First-principles data

[PBEsol] BeZnS2 (P3m1): second-order elastic constant C13 = 45.80 GPa, second-order elastic constant C33 = 190.8 GPa, second-order elastic constant C44 = 37.84 GPa, Voigt-Reuss-Hill Poisson ratio ν_VRH = 0.278, longitudinal sound velocity vl (polycrystalline) = 6.474 km/s, polycrystalline transverse sound velocity = 3.588 km/s